Formula; Symmetry; Method; Result
Mg2Pt3In2; R-3m; r2SCAN; "unit-cell volume (hexagonal axes) 387.2 Å³; number of atoms in the cell 21; volume per atom 18.44 Å³"
Al₂Co₃W; P4/mmm, tetragonal; PET-OMat-S (machine-learned potential); "unit-cell volume 72.52 Å³; number of atoms in the cell 6; volume per atom 12.09 Å³"
C₃GeSi₁₀; R3m, rhombohedral; r2SCAN; unit-cell volume (hexagonal axes, 42 atoms) 671.9 Å³
Ni₃W; Pm-3n, cubic; r2SCAN; "unit-cell volume (8 atoms) 94.16 Å³; volume per atom 11.77 Å³"
AuBa₂PF₂; P6₃/mmc, hexagonal; r2SCAN; "unit-cell volume 274.7 Å³; number of atoms in the cell 12; volume per atom 22.89 Å³"
KPtO₄B; P2₁/m, monoclinic; r2SCAN; "unit-cell volume 179.6 Å³; number of formula units Z 2"
Hg₆S₂SeTe₃; P3m1, trigonal; Stillinger-Weber (force field); "unit-cell volume 355.4 Å³; number of atoms in the cell 12"
Al₅AsSb₄; R3m, rhombohedral; PET-OMAD-S (machine-learned potential); unit-cell volume (hexagonal axes, 30 atoms) 835.3 Å³
PtSc₂Si₂; C2/m, monoclinic; r2SCAN; "unit-cell volume 346.6 Å³; number of formula units Z 4; volume per atom 17.33 Å³"
Re₂S₃Se; R3m, rhombohedral; PBE+D3(BJ); unit-cell volume (hexagonal axes, 18 atoms) 314.3 Å³
Sn₂HfGeO₈; Cmmm, orthorhombic; MACE-MPA-0 (machine-learned potential); unit-cell volume (24 atoms) 284.9 Å³
W₂SSe₃; P3m1, trigonal; LDA; "unit-cell volume 113.1 Å³; number of formula units Z 1"